First-principles data

Within r²SCAN, Sc3CoPd [Fmmm] is found to have an E above hull of 95 meV/atom, an E_coh per atom of 4.60 eV atom⁻¹, an electronic density of states at the Fermi level N(EF) of 0.45 per eV per atom, a γ_bare of 5.35 mJ/(mol K²) and a crystal density of 5.41 g/cm³. Sr2CuPtO6 [I4/m] was studied in r²SCAN, where its E above hull equals 60 meV/atom, its E_coh per atom equals 4.65 eV atom⁻¹, its electronic density of states at the Fermi level N(EF) equals 0.38 per eV per atom, its γ_bare equals 8.9 mJ/(mol K²), its crystal density equals 7.25 g/cm³ and its formation energy E_f calculated with spin–orbit coupling (SOC) equals -1.650 eV atom⁻¹. Within PET-OMAD-S (machine-learned potential), Ge2TeSe [Pm] is found to have a mean linear thermal expansivity at 300 K of 12.23 ppm/°C, a Grüneisen parameter at 300 K of 0.904, a Cp at 300 K of 98.04 J/(mol K) and an entropy S at T = 298.15 K of 170.32 J/(mol K). Within r2SCAN+rVV10, orthorhombic CsPbBr3 is found to have a phonon entropy at 50 K of 68.0 J/(mol K), a phonon entropy at 100 K of 138.0 J/(mol K), a phonon entropy at 200 K of 219.5 J/(mol K), a phonon entropy at 298 K of 268.5 J/(mol K), a phonon entropy at 600 K of 355.0 J/(mol K) and a phonon entropy at 1000 K of 418.5 J/(mol K).